## Ta₂SnS₄Se₂ (P3m1)
rVV10 results
unit cell volume (9 atoms): 200.7 Å³

## CdPb₂SnS₄ (C2/m)
PET-OMat-S (machine-learned potential) results
unit cell volume: 400.0 Å³
number of atoms in the cell: 16
volume per atom: 25.00 Å³

## Co₂Cd₂Ge (P3̄m1)
DFT-HSE06 results
unit cell volume (5 atoms): 78.76 Å³

## Al₃Ga (Pm3̄m)
AM05 results
unit cell volume: 64.99 Å³
number of atoms in the cell: 4
volume per atom: 16.25 Å³